{"formula": "film of tetragonal Cu2HgSiTe4(110) on hexagonal WSe2(0001)", "xc": "r2SCAN+rVV10", "work of separation [J/m²]": 0.212, "shortest distance across [Å]": 2.47, "interface dipole [eV]": 0.589}
{"formula": "Fm-3m DyH2(111) on I4/m Ti5Te4(110)", "xc": "r2SCAN+rVV10", "work of separation [J/m²]": 1.04, "shortest distance across [Å]": 1.89, "contact potential [eV]": -0.85}
{"formula": "R-3 La4Ti3O12(01-12) on Pnma BaCO3(100)", "xc": "r2SCAN+rVV10", "work of separation [J/m²]": 1.16, "shortest distance across [Å]": 2.41, "interface dipole [eV]": -1.66}
{"formula": "I4/mmm Cs2HgO2(001) on P42/mnm MgF2(100)", "xc": "r2SCAN+rVV10", "work of separation [J/m²]": 0.147, "shortest distance across [Å]": 3.31, "interface dipole [eV]": -0.212}
{"formula": "film of fcc Al(111) on orthorhombic Ag2BaSnS4(001)", "xc": "r2SCAN+rVV10", "remark": "this method failed a lab check: work of separation", "work of separation [J/m²]": 0.655}
{"formula": "film of MoSi2-type TaNi2(001) on fcc Cu(111), coincidence cell 3", "xc": "r2SCAN+rVV10", "work of separation [J/m²]": 3.83, "shortest distance across [Å]": 2.30, "contact potential [eV]": 0.280}
{"formula": "film of rhombohedral CaSnF6(01-12) on cubic GaAs(110)", "xc": "r2SCAN+rVV10", "work of separation [J/m²]": 0.429, "shortest distance across [Å]": 2.09, "interface dipole [eV]": -0.752}
{"formula": "film of fluorite-type NiSi2(110) on L12 NbRh3(110)", "xc": "r2SCAN+rVV10", "work of separation [J/m²]": 4.43, "shortest distance across [Å]": 2.31, "contact potential [eV]": 0.44}
{"formula": "film of spinel MgSc2S4(110) on tetragonal CuGaS2(110)", "xc": "r2SCAN+rVV10", "work of separation [J/m²]": 0.646, "shortest distance across [Å]": 2.28, "interface dipole [eV]": -0.700}
{"formula": "film of cubic LaH2(110) on cubic SrF2(110), coincidence cell 3", "xc": "r2SCAN+rVV10", "remark": "this method failed a lab check: work of separation", "work of separation [J/m²]": 1.50}
{"formula": "film of bcc Na(100) on β′-TaRu(101)", "xc": "r2SCAN+rVV10", "work of separation [J/m²]": 1.33, "shortest distance across [Å]": 2.75, "contact potential [eV]": -1.99}
{"formula": "Pmmn Ag3Sn(001) on I-42d CuBSe2(110)", "xc": "r2SCAN+rVV10", "remark": "this method failed a lab check: work of separation", "work of separation [J/m²]": 0.56}
{"formula": "Ir(001)/ZrO2(111) (baddeleyite structure) interface", "xc": "r2SCAN+rVV10", "remark": "this method failed a lab check: a work of adhesion's change between two substrates", "work of separation [J/m²]": 1.63, "work of adhesion (at most twice the metal's surface energy) [J/m²]": 1.63, "contact angle [degrees]": 123}
{"formula": "P4/mmm MnGa(001) on Fm-3m NaCl(100)", "xc": "r2SCAN+rVV10", "remark": "this method failed a lab check: work of separation", "work of separation [J/m²]": 0.326}
{"formula": "film of tetragonal CuAl2(110) on tetragonal SnF4(001)", "xc": "r2SCAN+rVV10", "remark": "this method failed a lab check: work of separation", "work of separation [J/m²]": 2.05}
{"formula": "film of hexagonal Mg(10-11) on tetragonal FeF2(101)", "xc": "r2SCAN+rVV10", "remark": "this method failed a lab check: work of separation", "work of separation [J/m²]": 0.940}
{"formula": "Pm-3m LiTl(110) on Im-3m Nb(110)", "xc": "r2SCAN+rVV10", "work of separation [J/m²]": 2.19, "shortest distance across [Å]": 2.88, "contact potential [eV]": -1.04}
{"formula": "Pnma SnS(100) on P-4m2 Ga2AsP(100) [zincblende (110)]", "xc": "r2SCAN+rVV10", "work of separation [J/m²]": 0.414, "shortest distance across [Å]": 2.31, "interface dipole [eV]": -0.767}
{"formula": "Fm-3m TiN(100) on R-3m Sr3P2O8(01-12)", "xc": "r2SCAN+rVV10", "remark": "this method failed a lab check: work of separation", "work of separation [J/m²]": 0.780}
{"formula": "film of hexagonal Co(0001) on rhombohedral RbNdSe2(0001)", "xc": "r2SCAN+rVV10", "remark": "this method failed a lab check: work of separation", "work of separation [J/m²]": 0.35}
{"formula": "Ir(111)/Ni2B(101) (CuAl2 type) interface", "xc": "r2SCAN+rVV10", "work of separation [J/m²]": 4.82, "work of adhesion (at most twice the metal's surface energy) [J/m²]": 4.82, "contact angle [degrees]": 49, "spacing [Å]": 1.65}
{"formula": "film of cubic SnTe(111) on wurtzite-stannite Cu2MgSiSe4(010)", "xc": "r2SCAN+rVV10", "work of separation [J/m²]": 0.30, "shortest distance across [Å]": 2.60, "interface dipole [eV]": -0.18}
{"formula": "Fm-3m PbSe(110) on Pnma LaYO3(001)", "xc": "r2SCAN+rVV10", "work of separation [J/m²]": 1.13, "shortest distance across [Å]": 2.27}
{"formula": "film of cubic LaMg(100) on orthorhombic Cr3C2(001)", "xc": "r2SCAN+rVV10", "work of separation [J/m²]": 2.72, "shortest distance across [Å]": 2.72, "contact potential [eV]": -2.21}